First-principles data

Task: estimate the HSE06 hybrid DFT result for the Zr-Fe-Au compound Zr3Fe2Au [P4/mmm].
Answer: cell volume V 102.7 Å³, number of atoms in the cell 6 and volume per atom 17.12 Å³

Task: estimate the GGA-PBEsol result for Mg2HgSSe2 [Cmc2_1].
Answer: cell volume V (24 atoms) 619.3 Å³

Q: What does GGA-PBE give for the barium lead titanium oxide BaPbTi2O6 [Pmm2]?
A: The cell volume V is 138.7 Å³ and the number of formula units Z is 1.

Task: estimate the r2SCAN+rVV10 result for Ca2P2Se6 [P2_1/c].
Answer: cell volume V (20 atoms) 494.4 Å³